First-principles data

Within r2SCAN+rVV10, CaMg₅Bi₄ [P-3m1] is found to have a free path beyond which half of the heat is carried at 300 K by the Boltzmann equation in r2SCAN of 13.1 nm and a share of the heat-carrying phonons' scattering that is by four-phonon collisions at 300 K by the Boltzmann equation in r2SCAN of 14.3 %. Hf₆PtC₄ [Cmcm] was studied in r2SCAN, where its free path beyond which half of the heat is carried at 300 K by the Boltzmann equation in r2SCAN equals 48.7 nm and its share of the heat-carrying phonons' scattering that is by four-phonon collisions at 300 K by the Boltzmann equation in r2SCAN equals 5.0 %.